DFT results

lanthanum aluminum tantalum oxide (LaAlTa2O8) (#10) was studied in MACE-MPA-0 (machine-learned potential), where its cell volume equals 150.4 Å³ and its number of atoms in the cell equals 12.
Al2O3 (Pnnm) was studied in PET-MAD-S 1.6 (machine-learned potential), where its cell volume equals 132.1 Å³ and its number of formula units Z equals 2.
Within r2SCAN+rVV10, C6F6 (P21/c) is found to have a cell volume (Z = 2) of 276.3 Å³.
Ti5NiGe3Si3 (#44) was studied in SevenNet-l3i5 (machine-learned potential) (remark: doubtful: it relaxed to a cell whose proportions differ from the given one's by over 8%), where its cell volume equals 353.3 Å³ and its number of formula units Z equals 2.